Mg2WRh5B2 (P4/mbm, no. 127) by r2SCAN meta-GGA => energy above hull 34 meV/atom, cohesive energy 5.57 eV/atom, states at Fermi level 0.32 per eV per atom, unenhanced Sommerfeld coefficient 7.6 mJ/(mol K²), density 9.71 g/cm³, formation energy with spin-orbit coupling -0.471 eV/atom
Sr2MgGa2 (C2/m, no. 12) by r2SCAN meta-GGA => energy above hull 40 meV/atom, cohesive energy 2.59 eV/atom, states at Fermi level 0.73 per eV per atom, unenhanced Sommerfeld coefficient 8.65 mJ/(mol K²), density 3.92 g/cm³
LaGaGe2 (P4/mmm) by r2SCAN meta-GGA => energy above hull 205 meV/atom, cohesive energy 4.07 eV/atom, states at Fermi level 0.39 per eV per atom, unenhanced Sommerfeld coefficient 3.72 mJ/(mol K²), density 6.70 g/cm³
PdPtZn (Cm, no. 8) by r2SCAN meta-GGA => energy above hull 16 meV/atom, cohesive energy 4.20 eV/atom, states at Fermi level 0.40 per eV per atom, unenhanced Sommerfeld coefficient 2.85 mJ/(mol K²), density 14.07 g/cm³, formation energy with spin-orbit coupling -0.434 eV/atom
Zr2Ir3Pt3 (Pmmm) by r2SCAN meta-GGA => energy above hull 19 meV/atom, cohesive energy 7.17 eV/atom, states at Fermi level 0.53 per eV per atom, unenhanced Sommerfeld coefficient 9.92 mJ/(mol K²), density 17.66 g/cm³, formation energy with spin-orbit coupling -0.923 eV/atom
Ni5SiB (P4/mmm, no. 123) by r2SCAN meta-GGA => energy above hull 30 meV/atom, cohesive energy 5.22 eV/atom, states at Fermi level 0.69 per eV per atom, unenhanced Sommerfeld coefficient 11.34 mJ/(mol K²), density 7.95 g/cm³
Y2NiPdAl4 (Amm2, no. 38) by r2SCAN meta-GGA => energy above hull 9 meV/atom, cohesive energy 4.67 eV/atom, states at Fermi level 0.38 per eV per atom, unenhanced Sommerfeld coefficient 7.20 mJ/(mol K²), density 5.07 g/cm³
Ca2Pt12Ge7 (P-3, no. 147) by r2SCAN meta-GGA => energy above hull 4 meV/atom, cohesive energy 5.38 eV/atom, states at Fermi level 0.40 per eV per atom, unenhanced Sommerfeld coefficient 19.9 mJ/(mol K²), density 13.8 g/cm³, formation energy with spin-orbit coupling -0.606 eV/atom